Simulation summary

- Ag2Br2F [Pnma]: r²SCAN reflectance dip wavelength 470 nm, R at the reflectance dip 5 %
- Zn15Ti [P-6m2]: r²SCAN reflectance dip wavelength 420 nm, R at the reflectance dip 70 %
- InZn2Sr2 [Cmmm]: r²SCAN reflectance dip wavelength 510 nm, R at the reflectance dip 45 %
- MgNiPdGa [F-43m]: r²SCAN reflectance dip wavelength 390 nm, R at the reflectance dip 35 %
- ZnPtRhCa2 [Imm2]: r²SCAN reflectance dip wavelength 440 nm, R at the reflectance dip 43 %
- Cr2DySi2 [I4/mmm]: r²SCAN reflectance dip wavelength 460 nm, R at the reflectance dip 40 %
- Pt4Ni3Ta2 [C2/m]: r²SCAN reflectance dip wavelength 660 nm, R at the reflectance dip 54 %
- L12 Al3Yb: r²SCAN reflectance dip wavelength 700 nm, R at the reflectance dip 54 %
- CaBe2Ge2-type Pt2LaGe2: r²SCAN reflectance dip wavelength 530 nm, R at the reflectance dip 40 %
- Cu2Sr3Ge4 [C2/m]: r²SCAN reflectance dip wavelength 410 nm, R at the reflectance dip 39 %
- SrLaIn4 [F-43m]: r²SCAN reflectance dip wavelength 580 nm, R at the reflectance dip 52 %
- Ag4CuCa5 [P4/mmm]: r²SCAN reflectance dip wavelength 720 nm, R at the reflectance dip 59 %
- CaLaNiSi [R3m]: r2SCAN+rVV10 reflectance dip wavelength 550 nm, R at the reflectance dip 40 %
- NiMg2Ca [Cmcm]: r²SCAN reflectance dip wavelength 700 nm, R at the reflectance dip 64 %
- PtFe3Li2O8 [R-3m]: r2SCAN+U reflectance dip wavelength 510 nm, R at the reflectance dip 15 %
- In3Rh2Ca3 [P-62m]: r²SCAN reflectance dip wavelength 570 nm, R at the reflectance dip 52 %
- Hf3Si [Pm-3m]: r²SCAN reflectance dip wavelength 650 nm, R at the reflectance dip 60 %
- Ru2CrMg [P4/mmm]: r²SCAN reflectance dip wavelength 500 nm, R at the reflectance dip 60 %
- PdTi2N [R3m]: r²SCAN reflectance dip wavelength 460 nm, R at the reflectance dip 48 %
- Tl4Se2S [Cmcm]: r2SCAN+rVV10 reflectance dip wavelength 490 nm, R at the reflectance dip 30 %
- Au6NiBa2Ge [R-3m]: r²SCAN reflectance dip wavelength 530 nm, R at the reflectance dip 41 %
- ZnFe4Hf [F-43m]: r²SCAN reflectance dip wavelength 620 nm, R at the reflectance dip 53 %
- ZnPt2Y3 [P4/mmm]: r²SCAN reflectance dip wavelength 430 nm, R at the reflectance dip 33 %
- AlGaIrRu [F-43m]: r²SCAN reflectance dip wavelength 670 nm, R at the reflectance dip 27 %